| Crystal | Space group | Method | Result |
|---|---|---|---|
| Al2CuNiPt | P3m1, No. 156 | EAM (force field) | unit cell volume 73.18 Å³; number of atoms in the cell 5 |
| Cd4Sr | I4/mmm, No. 139 | r²SCAN | unit cell volume 267.2 Å³; number of atoms in the cell 10 |
| Au2Pt2Mo | P-3m1, No. 164 | OFR2 | cell volume 79.90 Å³; number of atoms in the cell 5 |
| AgICl | C2/m | r2SCAN+rVV10 | cell volume V (12 atoms) 340.4 Å³; volume per atom 28.37 Å³ |
| VGe2I6 | C2/m, No. 12 | rVV10 | unit cell volume 633.3 Å³; number of atoms in the cell 18 |
| Ag2Nb | Immm, No. 71 | PBEsol | unit cell volume 100.1 Å³; number of atoms in the cell 6 |
| LaI | P63/mmc | LDA | unit cell volume (Z = 2) 122.1 Å³ |
| C10H8Cl2AgI2N2 | P-1 | r2SCAN+D3(BJ)-ATM | volume of the conventional unit cell (Z = 1) 345.1 Å³ |
| VSr3Si2O8 | P-3m1, No. 164 | r2SCAN+U | unit-cell volume (14 atoms) 181.2 Å³ |
| Al2PtTi | Pmn21, No. 31 | PET-OMat-S (machine-learned potential) | conventional cell volume (8 atoms) 124.0 Å³; volume per atom 15.50 Å³ |
| Zr3Sc3Li7S13 | P3m1, No. 156 | r²SCAN | unit cell volume (Z = 1) 471.9 Å³; volume per atom 18.15 Å³ |
| BaW2O9Te | Pnma, No. 62 | r²SCAN | unit cell volume (52 atoms) 775.8 Å³ |